Simulation summary

| Crystal | Symmetry | Theory | Remark | Result |
|---|---|---|---|---|
| Bi3AsSe2 | C2/c | PET-OMat-S (machine-learned potential) | doubtful: it relaxed to a cell whose proportions differ from the given one's by over 8% | unit cell volume (Z = 4) 675.0 Å³ |
| Ga4SeS3 | Cm | PBEsol+D3(BJ) | - | unit cell volume (16 atoms) 336.4 Å³ |
| Au6Cu2Zn | Fmmm | DFT (r2SCAN) | - | unit cell volume 568.2 Å³; number of formula units Z 4 |
| InMoO2 | P21/m | r2SCAN+rVV10 | - | unit cell volume 107.3 Å³; number of formula units Z 2; volume per atom 13.41 Å³ |
| WFe | Cmmm | MACE-MPA-0 (machine-learned potential) | - | unit cell volume (4 atoms) 54.15 Å³ |
| BiOS | Cmce | r2SCAN+rVV10 | - | unit cell volume (24 atoms) 434.6 Å³ |
| Cs2MgI4 | I4/mmm | r2SCAN+rVV10 | - | unit cell volume 629.9 Å³; number of atoms in the cell 14 |
| LiTaW3Si8N16 | R3m | DFT (r2SCAN) | - | unit cell volume (hexagonal axes, Z = 3) 943.1 Å³ |
| LiCNi3 | Pm-3m | MACE-MPA-0 (machine-learned potential) | - | unit cell volume 52.98 Å³; number of formula units Z 1 |
| MnSnSb2O8 | Cmmm | DFT (r2SCAN) | - | unit cell volume (24 atoms) 285.1 Å³ |
| Sm6Cu16Al7 | R3m | DFT (r2SCAN) | - | unit cell volume (hexagonal axes, 87 atoms) 1428 Å³ |
| Ni6GeTe2 | I4mm | SevenNet-l3i5 (machine-learned potential) | - | unit cell volume (18 atoms) 263.6 Å³ |
| IrCuZn6 | Pmm2 | DFT (r2SCAN) | - | unit cell volume 107.6 Å³; number of atoms in the cell 8 |
| Pd3Zn | Pm-3m | HSE12 | - | unit cell volume 58.61 Å³; number of formula units Z 1; volume per atom 14.65 Å³ |
| cubic hafnium(IV) nitride | I-43d | PET-OMat-S (machine-learned potential) | - | unit cell volume 302.8 Å³; number of atoms in the cell 28 |
| rhombohedral KNbO3 | R3m | DFT-PBEsol | - | unit cell volume (hexagonal axes) 192.4 Å³; number of formula units Z 3; volume per atom 12.83 Å³ |